Within r2SCAN+rVV10, HgAlS<sub>2</sub> (space group C2/m) is found to have a total magnetic moment per atom of 0.00 μ_B/atom.
Within r2SCAN+D4, MoCl<sub>2</sub> (space group C2/m) is found to have a total magnetic moment per atom of 0.00 μ_B/atom.
Within PBEsol, CsScCl<sub>3</sub> (space group P6<sub>3</sub>/mmc) is found to have a total magnetic moment per atom of 0.00 μ_B/atom.
Na2CuAlP2 (space group P-4m2) was studied in r2SCAN+rVV10, where its total magnetic moment per atom equals 0.00 μ_B/atom.
Within PBE, Tl<sub>2</sub>HfCl<sub>6</sub> (space group I4/m) is found to have a total magnetic moment per atom of 0.00 μ_B/atom.
SrGa<sub>2</sub>Sn<sub>4</sub> (space group Pm) was studied in HSE06, where its total magnetic moment per atom equals 0.00 μ_B/atom.
Within HSE06, BaAg2PbS3 (space group R3m) is found to have a total magnetic moment per atom of 0.00 μ_B/atom.
perovskite NaMoO<sub>3</sub> was studied in PBE, where its total magnetic moment per atom equals 0.00 μ_B/atom.
Within r2SCAN+D4, Si<sub>4</sub>OCl<sub>4</sub> (space group Pm) is found to have a total magnetic moment per atom of 0.00 μ_B/atom.
MgMn<sub>2</sub>H (space group I-4m2) was studied in r2SCAN, where its total magnetic moment per atom equals 1.85 μ_B/atom.
Within r2SCAN+rVV10, Tl<sub>2</sub>Au<sub>2</sub>SnS<sub>4</sub> (space group Ibam) is found to have a total magnetic moment per atom of 0.00 μ_B/atom.
TiAlB<sub>4</sub> (space group P6/mmm) was studied in r2SCAN, where its total magnetic moment per atom equals 0.00 μ_B/atom.